According to r2SCAN, Y₂CrZnAs₂O₂ [P4̄m2] has an unscreened Drude plasma energy of 1.60 eV, a minimum unscreened ħω_p over polarizations of 0.35 eV, a lowest plasmon energy of 1.36 eV, a width Δ(ħω) of the transparency band above the plasmon of 0.00 eV, a solar absorptance of an opaque sample of 71 % and a luminous transmittance T_lum for a 10 nm thin film of 68 %. According to r2SCAN, Ba2AuZn3Ga4 [P-4m2] has an unscreened Drude plasma energy of 4.86 eV, a minimum unscreened ħω_p over polarizations of 3.81 eV, a lowest plasmon energy of 10.98 eV, a plasmonic figure of merit −ε′/ε″ at 633 nm of 0.40, a solar absorptance of an opaque sample of 37 % and a luminous transmittance T_lum for a 10 nm thin film of 29 %. At the r2SCAN level, Nb₆Mo₅Ge [Immm] shows an unscreened Drude plasma energy of 4.08 eV, a minimum unscreened ħω_p over polarizations of 3.87 eV, a lowest plasmon energy of 15.27 eV, a plasmonic figure of merit −ε′/ε″ at 633 nm of 0.02, a solar absorptance of an opaque sample of 36 % and a luminous transmittance T_lum for a 10 nm thin film of 13 %. At the r2SCAN level, Pd₈Sb₂Se [C2/m] shows an unscreened Drude plasma energy of 3.74 eV, a minimum unscreened ħω_p over polarizations of 2.58 eV, a plasmonic figure of merit −ε′/ε″ at 633 nm of 0.15, a solar absorptance of an opaque sample of 42 %, a luminous transmittance T_lum for a 10 nm thin film of 32 % and a hyperbolic window width of 0.00 eV. According to r2SCAN, Co₅B₂P [I4/mcm] has an unscreened Drude plasma energy of 3.09 eV, a minimum unscreened ħω_p over polarizations of 2.92 eV, a solar absorptance of an opaque sample of 44 %, a luminous transmittance T_lum for a 10 nm thin film of 26 % and an absorptive part ε_2 of the interband dielectric function averaged from 800 to 2500 nm of 39. According to r2SCAN, YPd2Al4 [Pnma] has an unscreened Drude plasma energy of 4.45 eV, a minimum unscreened ħω_p over polarizations of 2.25 eV, a lowest plasmon energy of 15.85 eV, a plasmonic figure of merit −ε′/ε″ at 633 nm of 0.27, a solar absorptance of an opaque sample of 39 % and a luminous transmittance T_lum for a 10 nm thin film of 33 %. At the r2SCAN level, Y₄Pd₂Ag [R3̄m] shows an unscreened Drude plasma energy of 3.72 eV, a minimum unscreened ħω_p over polarizations of 3.65 eV, a lowest plasmon energy of 11.18 eV, a plasmonic figure of merit −ε′/ε″ at 633 nm of 0.55, a solar absorptance of an opaque sample of 40 % and a luminous transmittance T_lum for a 10 nm thin film of 51 %. According to r2SCAN, MgNi2Al3 [P4/mmm] has an unscreened Drude plasma energy of 6.19 eV, a minimum unscreened ħω_p over polarizations of 5.20 eV, a lowest plasmon energy of 16.71 eV, a plasmonic figure of merit −ε′/ε″ at 633 nm of 0.51, a solar absorptance of an opaque sample of 33 % and a luminous transmittance T_lum for a 10 nm thin film of 28 %.